Simulation summary

## CdBeS2 (cadmium beryllium sulfide) in I-42d, vanadium-on-Cd substitution
r2SCAN with HSE06 band edges results
ZPL energy for hole capture by the 0 charge state: 1.78 eV
relaxation energy E_rel (hole capture, initial charge 0): 0.58 eV
average phonon energy ⟨ħω⟩ for hole trapping at a defect of charge 0: 38 meV
lower bound on the Huang–Rhys factor S for hole capture in charge state 0: 15.0
ΔE_b (classical, nonradiative hole capture, q = 0): 0.63 eV
emission peak energy for radiative hole capture in charge state 0: 1.20 eV

## Ca3ZnO4 (calcium zinc oxide) in Pm
r²SCAN results
lowest q = 0 optical phonon frequency ν_opt (minus sign if imaginary): 65.06 cm-1
orientationally averaged electronic relative permittivity ε_r,∞: 3.453
polarization-averaged long-wavelength refractive index: 1.858

## wurtzite CdSe in P63mc, on the r2SCAN+rVV10 structure
DD-r2SCANH with spin-orbit coupling results
calculated bandgap: 1.8 eV
measured: band gap 1.74 eV (α, 298 K)

## CsBS3O11 in P21/c
r²SCAN results
elastic stiffness C44: 7.9 GPa
elastic stiffness C55: 10.2 GPa
elastic stiffness C66: 7.6 GPa
elastic stiffness C15: -2.0 GPa
elastic stiffness C25: 0.6 GPa
elastic stiffness C35: -1.9 GPa

## Y3Mg3PdCuAl in P-6
r²SCAN results
mean Bader charge on yttrium atoms: 1.51 e
mean Bader charge on magnesium atoms: 1.27 e
mean Bader charge on palladium atoms: -2.81 e
mean Bader charge on copper atoms: -3.02 e
mean Bader charge on aluminum atoms: -2.51 e

## Sr-Au-Al compound Sr12Au6Al in Im-3
r²SCAN results
formation energy from the elements: -0.5 eV/atom

## Ni7Ge (nickel germanide) in Pmm2
r²SCAN results
remark: doubtful
volume per atom: 11 Å^3/atom

## KMoCl6 (potassium molybdenum chloride) in C2/c
r2SCAN+U+rVV10 results
conduction-band effective mass: 2.20 m0